First-principles data

Task: estimate the r2SCAN+rVV10 result for LaScTe3 [Pnma].
Answer: valence-band separation Ev1 − Ev2 0.07 eV

Q: What does DFT-r2SCAN give for TmMoO4Br [P-1]?
A: The elastic constant C11 is 104 GPa, the elastic constant C12 is 26.9 GPa, the elastic constant C13 is 39.9 GPa, the elastic constant C22 is 140 GPa, the elastic constant C23 is 26.7 GPa and the elastic constant C33 is 123 GPa.

Task: estimate the DFT (LDA) result for TiZnGa [P6_3/mmc] (remark: doubtful: it includes the strain energy of another functional's geometry).
Answer: E_f -0.39 eV atom⁻¹

Q: What does DFT-PBEsol give for manganese monoxide (MnO) [R-3m] (-1.2% (0001) biaxial strain) (remark: doubtful)?
A: The (0001) out-of-plane strain is 1.389 %.